At the r2SCAN+rVV10 shifted to the HSE06 gap level, CaCd2Cl6 (R3) shows a n(0) of 1.79, an electronic part of the relative permittivity (εel) of 3.20, an index of refraction at 589 nm of 1.82, a long-wavelength refractive-index anisotropy of 0.002, a Δn(589 nm) of 0.002 and a constringence of 37.

At the DFT-r2SCAN level, Y2Sc4C3S3 (C2/c) shows a mean Bader charge on yttrium atoms of 1.87 e, a mean Bader charge on scandium atoms of 1.78 e, a mean Bader charge on carbon atoms of -2.21 e and a mean Bader charge on sulfur atoms of -1.41 e.

At the DFT-r2SCAN level, V5IrPt4 (P4/mmm) shows a ρ × λ (worst axis) of 18.9 ×10⁻¹⁶ Ω m².

According to DFT-r2SCAN, MgFeGe (P4/nmm) has a net magnetic moment μ of 0.8 μB per atom.

At the DFT-r2SCAN level, La2Cr2CSi2 (I4/mmm) shows a unit-cell edge length a of 4.017 Å, a unit-cell edge length c of 16.33 Å, a density ρ of 5.670 g/cm^3, a ⟨dNN⟩ of 2.294 Å, a minimum distance from La to its nearest neighbors of 2.539 Å and a maximum distance from La to its first-shell neighbors of 2.539 Å.

According to DFT-r2SCAN, Hf2N2S (Immm) (absolute temperature 300 K) has a median phonon mean free path for heat conduction of 80 nm, a median group velocity vg of the heat carriers of 2.9 km s⁻¹ and a median lifetime of the phonons responsible for heat conduction of 26 ps.

According to r2SCAN+DMFT at 600 K with a fixed double counting, Fe5AlSi4 (P4/mmm) has a relative DMFT spectral weight of the magnetic ions at the poorer gap edge (taken as 0 for no gap or a gap set by a wide band) of 0.00 % and a mean long-time local moment on iron in dynamical mean-field theory of 0.00 Bohr magnetons.

At the DFT-r2SCAN level, CaPd2Sn (P6_3/mmc) shows an electric field gradient Vzz at Ca of -2.19 ×10²¹ V/m², a ηQ(Ca) of 0.00, a magnitude of CQ(Ca) of 2.16 MHz, a max. NQR freq. (Ca) of 0.464 MHz, an electric field gradient Vzz at Pd of 3.48 ×10²¹ V/m² and a ηQ(Pd) of 0.00.

According to r2SCAN with HSE06 band edges, nitrogen at the oxygen position (N_O) in CdSO4·H2O (P2_1/c) (4e (0.28, 0.1, 0.23), under optimal growth conditions for forming this defect) has an E_form at the VBM (q = +1) of 1.61 eV, an E_form at the VBM (q = 0) of 3.50 eV and an E_form at the VBM (q = -1) of 5.62 eV.

At the DFT-r2SCAN level, Sc2MgAg (P4/mmm) shows a reflectance at a wavelength of 450 nm of 50 %, a reflectance at a wavelength of 550 nm of 51 %, a reflectance at a wavelength of 633 nm of 52 % and a reflectance at a wavelength of 650 nm of 53 %.

At the r2SCAN+rVV10 level, TiSn2O6 (P4_2/mnm) shows a net magnetic moment μ of 0.0 μB per atom.

According to DFT-r2SCAN, Na2Cu(NO3)4 (P21/c) has a specific heat cv at 298 K of 0.847 J/(g K).